Task: estimate the r2SCAN result for a self-trapped electron polaron in BaHf(BO3)2 (R-3c).
Answer: trapping energy 0.84 eV, depth of the level below the bottom of the conduction band 3.30 eV and strain energy of the distorted lattice 2.46 eV